Computed values

| Formula | Space group | Method | Total e–ph coupling constant | Σλ_ν/λ for the three lowest phonon branches (ν = 1–3) [%] | T_c [K] | Anisotropic superconducting transition temperature [K] | γ (with electron-phonon mass enhancement) [mJ/(K² mol of formula units)] | Electronic density of states N(E_F) for both spin directions [per eV per atom] |
|---|---|---|---|---|---|---|---|---|
| orthorhombic In8 La3 Mg3 | Immm, no. 71 | r2SCAN meta-GGA | 0.34 | 18 | 0.00 | 0.00 | 15 | 0.34 |